Compound, Space group, Theory, Result
monoclinic YTb5N4, "Cm, no. 8", r2SCAN meta-GGA, unit cell volume 369.8 Å³; number of formula units Z 2
trigonal In2PdSiSe6, "P-3m1, no. 164", r²SCAN+rVV10, volume of the conventional unit cell 245.5 Å³; number of atoms in the cell 10